According to r²SCAN, hexagonal close-packed Tc has a conventional cell volume (2 atoms) of 28.40 Å³. At the r2SCAN+D3(BJ) level, orthorhombic HAlS$_2$ in Pmn2$_1$, orthorhombic shows a conventional cell volume of 128.0 Å³ and a number of atoms in the cell of 8.